First-principles data

AMSET without the carriers' screening of phonons (r²SCAN's bands fitted to HSE06's, with spin-orbit coupling) gives BaSrMgP2 in Cmc21 a relative contribution of polar optical phonons to hole scattering in the pure crystal at 600 K of 92 %, a p-type power factor anisotropy at 600 K (AMSET, best-axis peak over worst-axis value at the same doping) of 3.0, a doping-optimised p-type AMSET power factor along the most favourable axis at 600 K of 8.0 μW/(cm K²), an AMSET electrical conductivity at 600 K for a hole concentration of 10¹⁹ cm⁻³ of 8 S/cm and a hole mobility at p = 10¹⁹ cm⁻³ and 600 K (AMSET) of 5 cm²/Vs.